Calculated properties

Formula	Space group	Functional	Result
Tb2MgPd2	P4/mbm	r²SCAN	distance between nearest palladium atoms 2.85 Å; shortest Tb–Pd distance 2.87 Å; shortest Mg–Pd distance 3.00 Å
Sc-Ni-Pt compound Sc₅Ni₄Pt	P4/mmm	r²SCAN	shortest Sc–Ni distance 2.73 Å; shortest Sc–Pt distance 2.82 Å
lead bismuth aluminum sulfide Pb₂BiAlS₅	Cmc2₁	r²SCAN	shortest Al–S distance 2.22 Å; shortest Bi–S distance 2.66 Å; shortest Pb–S distance 2.85 Å
Ta-Ga compound Ta₃Ga	Cmcm	r²SCAN	shortest Ta–Ga distance 2.75 Å; distance between nearest tantalum atoms 2.80 Å
cesium strontium cadmium chloride Cs₃SrCd₂Cl₉	P3̄m1	r2SCAN+rVV10	shortest Cd–Cl distance 2.60 Å; shortest Sr–Cl distance 2.80 Å; shortest Cs–Cl distance 3.73 Å
cobalt germanide Co₅Ge₃	C2/c	r²SCAN	shortest Co–Ge distance 2.35 Å; distance between nearest cobalt atoms 2.41 Å
Ti-In-Bi compound Ti₄InBi	Cmmm	r²SCAN	distance between nearest titanium atoms 2.83 Å; shortest Ti–In distance 2.92 Å; shortest Ti–Bi distance 2.94 Å
sodium copper tin chloride Na₂CuSnCl₆	R3	r²SCAN	shortest Cu–Cl distance 2.46 Å; shortest Sn–Cl distance 2.66 Å; shortest Na–Cl distance 2.78 Å
C26H29NO6	P1	r2SCAN+rVV10	shortest H–O distance 0.98 Å; shortest C–H distance 1.08 Å; shortest H–N distance 1.08 Å; shortest C–O distance 1.26 Å; distance between nearest carbon atoms 1.33 Å
C₅H₁₁N₁₃O₇	P1̄	r2SCAN+rVV10	shortest H–O distance 0.97 Å; shortest H–N distance 1.01 Å; shortest O–N distance 1.24 Å; shortest C–N distance 1.30 Å
lead palladium chloride Pb₂PdCl₆	P2₁/c	r2SCAN+rVV10	shortest Pd–Cl distance 2.32 Å; shortest Pb–Cl distance 2.82 Å
BaFe₂Nb₂(PO₄)₆	P2₁/c	r2SCAN+U	shortest P–O distance 1.50 Å; shortest Nb–O distance 1.94 Å; shortest Fe–O distance 1.95 Å; shortest Ba–O distance 2.69 Å
La4Au2O9	Pbcn	r²SCAN	shortest Au–O distance 1.98 Å; shortest La–O distance 2.40 Å
Ni₂GaO₂(BO₃)	Pbam	r2SCAN+U	shortest B–O distance 1.37 Å; shortest Ga–O distance 1.93 Å; shortest Ni–O distance 1.97 Å
CaReO4Cl·2H2O	Cmcm	r²SCAN	shortest O–H distance 0.98 Å; shortest Re–O distance 1.72 Å; shortest H–Cl distance 2.17 Å; shortest Ca–O distance 2.36 Å
Hf-Zr-Ga compound Hf₂ZrGa₂	P4/mbm	r²SCAN	distance between nearest gallium atoms 2.52 Å; shortest Hf–Ga distance 2.76 Å; shortest Zr–Ga distance 2.89 Å